Simulation summary

According to a thermal average over PBEsol's bands (fitted to HSE06's, with spin-orbit coupling), zinc-blende SnSi (carriers: holes) has a hole transport effective mass m*σ from HSE06 bands of 0.298 m_e.